First-principles data

crystal & symmetry & system & method & remark & net magnetic moment μ [μB per atom] \\
\hline
hcp scandium & - & - & r2SCAN & - & 0.7 \\
monoclinic Ir3Fe9B4 & Pm, #6 & - & r2SCAN & - & 1.5 \\
monoclinic Nb3Cs4Si4O17 & C2/m, #12 & - & r2SCAN & - & 0.0 \\
tetragonal manganese aluminum (MnAl) & P4/mmm, #123 & uniaxially strained by -1.5% along [110] & BLYP & - & 1.1 \\
monoclinic C12H8Cl2MnN4 & P21/c, #14 & - & r²SCAN+rVV10 & - & 0.0 \\
orthorhombic PdCuCsF5 & Imma, #74 & - & r²SCAN+U & - & 0.0 \\
tetragonal Au3Zr2 & I4/mmm, #139 & - & r2SCAN & - & 0.0 \\
Ni2FeO2(BO3) & Pbam & - & r²SCAN+U & - & 0.3 \\
Y3NiHfN5 & R3m & - & r2SCAN & the magnetic order is undecided & 0.2 \\
triclinic Ti2RbO4 & P-1, #2 & - & r2SCAN & - & 0.0 \\
cubic RuNdBa2O6 & Fm-3m, #225 & - & PBEsol+SOC & doubtful: the run may have ended in a false, metastable or unconverged electronic or spin state & 0.1 \\
orthorhombic Fe4Bi2O9 & Pbam, #55 & - & PBE0 & in its own antiferromagnetic order & 0.0 \\
rhombohedral MoRaF6 & R-3m, #166 & - & r²SCAN+SOC & - & 0.2 \\
tetragonal PaYO4 & I41/amd, #141 & - & HSE06 & - & 0.0 \\
orthorhombic AlTa6C4 & Cmcm, #63 & - & r2SCAN & - & 0.0 \\
rhombohedral SiAs2Te4 & R-3m, #166 & - & HSE06+D3 & - & 0.0 \\
monoclinic Ta3ZnBa3KN8 & P21/c, #14 & - & r2SCAN & - & 0.0 \\
orthorhombic Cu3BSe3 & Pnma, #62 & - & HSE06+D3 & - & 0.0 \\
triclinic Fe2SBr2 & P-1, #2 & - & r²SCAN+rVV10 & - & 0.0 \\
tetragonal AlNiCo5W & P4/mmm, #123 & - & r2SCAN & - & 0.0 \\
tetragonal Ag7Co & I4/mmm, #139 & with the lattice vectors of CoPd7 & optB86b-vdW & - & 0.2 \\
cubic SnCr4Nb & F-43m, #216 & - & r2SCAN & - & 0.0 \\
cubic Sn2Pb2RbCs3 & P23, #195 & - & r²SCAN+rVV10 & - & 0.0 \\
trigonal Mn3LiS6 & P-3m1, #164 & - & r²SCAN+rVV10 & - & 1.0 \\